First-principles data

crystal  space group  method  result
Ca₄C₃  P-1  r2SCAN  unit-cell volume (Z = 1) 152.0 Å³; volume per atom 21.71 Å³
TaWB₂  Amm2  r2SCAN  unit-cell volume (8 atoms) 86.08 Å³
Ba₂SiSe₅  Cm  PBEsol  unit-cell volume (Z = 2) 475.4 Å³; volume per atom 29.72 Å³
CoB  P6₃/mmc  LDA  unit-cell volume (Z = 2) 31.23 Å³; volume per atom 7.807 Å³
CsHg4Bi3  P4/mmm  PBEsol  unit-cell volume 259.9 Å³; number of atoms in the cell 8
Te  I41/amd  PBE  unit-cell volume 128.7 Å³; number of atoms in the cell 4
AuPd₂Zn  P4/mmm  r2SCAN  unit-cell volume (Z = 1) 60.97 Å³
vacancy-ordered double perovskite Rb₂MoCl₆  -  PBE  unit-cell volume (36 atoms) 1081 Å³; volume per atom 30.03 Å³
Ca3La2Si4  Pnma  r2SCAN  unit-cell volume (36 atoms) 943.6 Å³
CaRuPF  P4/nmm  r2SCAN  unit-cell volume 126.4 Å³; number of formula units Z 2
Ba2STe  R3m  HSE06  unit-cell volume (hexagonal axes, 12 atoms) 606.0 Å³
Ta2MoVC4  C2/m  r2SCAN  unit-cell volume (Z = 2) 167.3 Å³; volume per atom 10.46 Å³
Ga₃P₂As  P3m1  PBEsol  unit-cell volume (Z = 1) 125.6 Å³; volume per atom 20.93 Å³
NbTa4Mo  P-1  PBEsol  unit-cell volume (6 atoms) 103.3 Å³
RbCsAg₄P₂  I-4m2  TM  unit-cell volume 495.0 Å³; number of formula units Z 2
Zr₂MnZn  P4/mmm  LDA  unit-cell volume (Z = 1) 64.79 Å³; volume per atom 16.20 Å³
CaYLi₂Sn₂  P-3m1  r2SCAN  unit-cell volume (Z = 1) 146.4 Å³; volume per atom 24.39 Å³
Ir₂Co₃  Immm  PBE  unit-cell volume (10 atoms) 124.9 Å³
Li₈Al  I4/mmm  r2SCAN  unit-cell volume (Z = 2) 341.9 Å³
Ca6AuIn2  P42/mnm  r2SCAN  unit-cell volume (Z = 2) 560.5 Å³
V₂O₅  I4/m  r2SCAN+D4  unit-cell volume 1653 Å³; number of atoms in the cell 112
Pb₃Sn₂SeTe₄  I4mm  LDA  unit-cell volume (Z = 2) 614.9 Å³
PbSrSn₂O₆  P4/mmm  r2SCAN  unit-cell volume 134.6 Å³; number of atoms in the cell 10
Hg₃S₂Se  Imm2  PBEsol  unit-cell volume 317.6 Å³; number of atoms in the cell 12